r2SCAN+U and HSE06 run on Mn2FeCr3O8 [R-3m] finished: highest polar LO phonon frequency = 685 cm-1
r2SCAN+rVV10 with HSE06 band edges run on monoclinic ordered AgInSe₀.₅S₁.₅ [C2], substitutional N on the S site (N(S)), Wyckoff position 2b at (0, 0.25, 0.5), most favourable chemical potential limit for the defect finished: E_form at the VBM (q = +1) = 4.41 eV, E_form at the VBM (q = 0) = 3.61 eV, E_form at the VBM (q = -1) = 4.18 eV
r²SCAN run on tetragonal Sc₃NbRu₄ [I4/mmm] finished: heat of formation = -0.62 eV per atom
HSE06+BSE run on tetragonal SrAl₂S₄ [I422] finished: refractive index at 589 nm including excitonic effects = 2.299
r2SCAN+U and HSE06 run on Mn6OF11 [Cm] finished: stiffness coefficient c44 = 20.3 GPa, stiffness coefficient c55 = 51.8 GPa, stiffness coefficient c66 = 18.5 GPa, stiffness coefficient c15 = -6.0 GPa, stiffness coefficient c25 = 26.2 GPa, stiffness coefficient c35 = -4.3 GPa
r2SCAN+rVV10 run on LaCoB [P4/nmm] finished: size of the Co NMR quadrupolar coupling C_Q = 12.9 MHz, maximum cobalt nuclear quadrupole resonance (NQR) frequency = 2.77 MHz, main component V_zz of the EFG tensor at B = 0.56 ×10²¹ V/m², boron electric field gradient (EFG) asymmetry parameter = 0.00, size of the B NMR quadrupolar coupling C_Q = 0.551 MHz, maximum boron nuclear quadrupole resonance (NQR) frequency = 0.276 MHz
r2SCAN+rVV10 run on trigonal SnTeS₄ [P-3m1], (01-13) surface finished: surface energy γ = 0.36 J m-2
r²SCAN run on hexagonal CaZnGe [P6₃/mmc] finished: bulk modulus = 57 GPa
HSE run on corundum-type Mg₄Ta₂O₉ [P-3c1] finished: computed band-gap energy = 6.03 eV
r2SCAN with HSE06's shift run on amorphous Si–Al–O–N (25.6 at.% Si, 14.4 at.% Al, 34.8 at.% O and 25.2 at.% N) (remark: a learned potential made the glass) finished: computed Tauc-plot optical bandgap = 5.429 eV, refractive index n at λ = 633 nm = 1.779
DFT-LDA run on tetragonal Li₂CN₂ [I4/mmm] (remark: doubtful: it includes the strain energy of another functional's geometry) finished: heat of formation = -0.85 eV per atom
HSE06 fit to orders, Monte Carlo run on melilite-type Ca₂CoSi₂O₇, transition: Néel finished: antiferromagnetic ordering temperature T_N by HSE06 total-energy mapping = 6 K [expt.: Néel temperature 5.7 K]
r²SCAN run on orthorhombic ordered Ga₀.₇₅Al₀.₂₅ [Imm2] finished: DOS at the Fermi level = 0.38 per eV per atom
r2SCAN+U+rVV10 run on triclinic C₁₄H₂₆CoO₂₀S₂ [P-1] finished: size of the S NMR quadrupolar coupling C_Q = 3.51 MHz, maximum sulfur nuclear quadrupole resonance (NQR) frequency = 1.89 MHz
r²SCAN run on VPd6Zn5 [Cmmm] finished: net spin moment = 0.00 μB per atom
r²SCAN run on monoclinic RbBa₂TeO₆ [P2₁/c] finished: V/N = 17.8 A^3/atom
r²SCAN run on Sc2RhIrAl4 [Amm2] finished: heat of formation = -0.88 eV per atom
r²SCAN run on tetragonal NbMo₄Pt₂Cu [P-4m2], neutral Mo-on-Nb antisite (Mo(Nb)), 32-atom cell, μ_i = μ_i(pure element) finished: ΔE_f = 0.81 eV
r²SCAN run on rhombohedral Pt₃Ga₂S₂ [R-3m] finished: average Bader volume per Pt atom = 18.8 Å3, average Bader volume per Ga atom = 14.0 Å3, average Bader volume per S atom = 18.3 Å3
r2SCAN0 run on orthorhombic Ba₂₃Sr₈PdO₃₂ [Pmmm], spin-restricted finished: V/N = 19.8 A^3/atom
r²SCAN run on tetragonal AgCu₂MnS₄ [I-42m], 300 K finished: third-order force as a percentage of the second-order force for classical thermal displacements = 28, percent 4-phonon contribution to τ⁻¹ of heat-carrying phonons = 21, tunnelling contribution as a percentage of thermal conductivity = 8
DFT (HSE06) run on orthorhombic CuCdO₂ [Cmme], start: HSE06 finished: bandgap of the HSE06 calculation used as input to G0W0 = 1.74 eV
the Boltzmann equation for a metal (r2SCAN, scaled by Ziman's formula, with PBEsol's spin-orbit correction) run on GaHf3N2 [P63/mmc] finished: ρ_ph(77 K) from Ziman's resistivity formula = 8.55 micro-ohm cm
r²SCAN run on orthorhombic Y₄InSn₃ [Pmm2] finished: Y 4d contribution to N(E_F) in states per eV per Y atom = 0.85, In 5s contribution to N(E_F) in states per eV per In atom = 0.011, In 5p contribution to N(E_F) in states per eV per In atom = 0.33, Sn 5s contribution to N(E_F) in states per eV per Sn atom = 0.006, Sn 5p contribution to N(E_F) in states per eV per Sn atom = 0.22
r2SCAN+rVV10 run on orthorhombic TlPO₂F₂ [Cmcm] finished: electron effective mass for density of states calculations = 1.0 m₀, N_C (300 K) = 2.5e+19 cm^-3, energy separation to the next conduction band = 1.29 eV, effective hole mass = 2.3 m₀, density-of-states mass m_d* for holes = 8.6 m₀, N_v at 300 K = 6.3e+20 cm^-3
r2SCAN+rVV10 run on amorphous In₁₇.₇Si₉.₅W₆.₈O₆₆ (remark: a learned potential made the glass) finished: density d = 5.60 g cm⁻³
r2SCAN with HSE06 band edges run on ScInO3 [R-3], Sc vacancy (remark: further charges may be stable) finished: emission linewidth at 300 K for electron capture by the -2 charge state = 0.64 eV
r2SCAN shifted to the HSE06 gap run on orthorhombic CaTi₂O₅ [Cmcm] finished: refractive index n_a at 589 nm = 2.17, b-axis refractive index at 589 nm = 2.17, refractive index n_c at 589 nm = 2.11
r²SCAN run on Hg(OH)F [P212121] finished: √⟨u_a²⟩ of Hg at 298 K = 0.129 Å, root-mean-square displacement of mercury atoms along b at 298 K = 0.142 Å, Hg c-axis RMS displacement at 298 K = 0.110 Å, √⟨u_a²⟩ of O at 298 K = 0.131 Å, root-mean-square displacement of oxygen atoms along b at 298 K = 0.149 Å, O c-axis RMS displacement at 298 K = 0.127 Å
GGA-PBEsol run on orthorhombic MoS₃ [Imma], +1% biaxial strain parallel to (001) finished: lowest zone-center optical phonon frequency (negative if imaginary) = -116.2 cm-1
r2SCAN+U run on rhombohedral BaBi₃Fe₃TiO₁₂ [R3] finished: heat of formation = -1.99 eV per atom
r2SCAN with spin–orbit coupling run on CsCl-type RuSi, CB electrons (remark: The undoped crystal's own electrons and holes change the coefficient by 10 μV/K or more up to 10²¹ per cm³ at 300 K, up to 10²¹ at 600 K and up to 10²¹ at 900 K, and the second set's often at heavier doping and lower temperature too. Those values hang on the overlap, and on giving electrons and holes the same relaxation time. HSE06 gives these bands no gap) finished: Seebeck coefficient S at T = 300 K and doping concentration 1e+18 cm⁻³ = -10 uV/K, Seebeck coefficient S at T = 300 K and doping concentration 1e+19 cm⁻³ = -10 uV/K, Seebeck coefficient S at T = 300 K and doping concentration 1e+20 cm⁻³ = -10 uV/K, Seebeck coefficient S at T = 300 K and doping concentration 1e+21 cm⁻³ = -6 uV/K